Calculations on Ba2Rh2Ir3B4 (Fmmm) with DFT-r2SCAN yield an interband part of Im ε(ω) at a photon energy of 0.5 eV of 19, an interband part of Im ε(ω) at a photon energy of 0.75 eV of 16, an interband part of Im ε(ω) at a photon energy of 1 eV of 19, an interband part of Im ε(ω) at a photon energy of 1.25 eV of 25, an interband part of Im ε(ω) at a photon energy of 1.5 eV of 22 and an interband part of Im ε(ω) at a photon energy of 2 eV of 15.